Calculated properties

| Compound | Symmetry | Functional | Remark | Result |
|---|---|---|---|---|
| KScIn2Cl6 | R-3 | r2SCAN+rVV10 | - | elastic stiffness C15 0.7 GPa |
| filled skutterudite CeFe4P12 | Im-3 | DFT (r2SCAN) | - | elastic stiffness C11 375 GPa; elastic stiffness C12 65.6 GPa; elastic stiffness C44 140 GPa |
| CuPdCl4 | P-1 | r2SCAN+rVV10 | - | elastic stiffness C11 27.1 GPa; elastic stiffness C12 8.9 GPa; elastic stiffness C13 12.5 GPa; elastic stiffness C22 23.7 GPa; elastic stiffness C23 14.0 GPa; elastic stiffness C33 87.4 GPa |
| La2Zn3Si6 | Cmcm | DFT (r2SCAN) | - | elastic stiffness C11 167 GPa; elastic stiffness C12 49.5 GPa; elastic stiffness C13 29.4 GPa; elastic stiffness C22 154 GPa; elastic stiffness C23 51.5 GPa; elastic stiffness C33 166 GPa |
| Ca2RhCuGa | Imm2 | DFT (r2SCAN) | - | elastic stiffness C44 23.7 GPa; elastic stiffness C55 43.4 GPa; elastic stiffness C66 23.4 GPa |
| Cu2InGaS4 | I-4 | DFT (r2SCAN) | - | elastic stiffness C16 -0.7 GPa |
| Mg7Al22O40 | Cm | DFT (r2SCAN) | - | elastic stiffness C46 -47.0 GPa |
| YNiCuAl | R3m | DFT (r2SCAN) | - | elastic stiffness C11 196 GPa; elastic stiffness C12 74.5 GPa; elastic stiffness C13 58.4 GPa; elastic stiffness C33 101 GPa; elastic stiffness C44 34.0 GPa; elastic stiffness C14 -1.7 GPa |
| Mg6Pt5 | Cmmm | DFT (r2SCAN) | elastically unstable | elastic stiffness C44 56.8 GPa; elastic stiffness C55 56.6 GPa; elastic stiffness C66 -11.6 GPa |
| Sc4MgPd2Ag | R-3m | DFT (r2SCAN) | - | elastic stiffness C11 131 GPa; elastic stiffness C12 76.2 GPa; elastic stiffness C13 70.6 GPa; elastic stiffness C33 125 GPa; elastic stiffness C44 24.7 GPa; elastic stiffness C14 -1.9 GPa |
| Sc7S | Cmcm | DFT (r2SCAN) | - | elastic stiffness C44 37.7 GPa; elastic stiffness C55 53.7 GPa; elastic stiffness C66 43.6 GPa |
| CsTbP4O12 | P21 | DFT (r2SCAN) | - | elastic stiffness C11 106 GPa; elastic stiffness C12 43.9 GPa; elastic stiffness C13 33.9 GPa; elastic stiffness C22 101 GPa; elastic stiffness C23 39.4 GPa; elastic stiffness C33 84.4 GPa |
| LiNb3O8 | Cm | DFT (r2SCAN) | - | elastic stiffness C11 216 GPa; elastic stiffness C12 112 GPa; elastic stiffness C13 51.8 GPa; elastic stiffness C22 302 GPa; elastic stiffness C23 57.2 GPa; elastic stiffness C33 196 GPa |
| Ta5NbMo6 | Immm | DFT (r2SCAN) | - | elastic stiffness C11 339 GPa; elastic stiffness C12 160 GPa; elastic stiffness C13 216 GPa; elastic stiffness C22 395 GPa; elastic stiffness C23 161 GPa; elastic stiffness C33 339 GPa |
| CaIr2Zn2B | P4/mmm | DFT (r2SCAN) | - | elastic stiffness C11 368 GPa; elastic stiffness C12 80.4 GPa; elastic stiffness C13 58.2 GPa; elastic stiffness C33 207 GPa; elastic stiffness C44 49.9 GPa; elastic stiffness C66 88.9 GPa |
| CaMg2MnS4 | I4/mmm | DFT (r2SCAN) | - | elastic stiffness C11 140 GPa; elastic stiffness C12 32.9 GPa; elastic stiffness C13 42.6 GPa; elastic stiffness C33 153 GPa; elastic stiffness C44 47.4 GPa; elastic stiffness C66 43.5 GPa |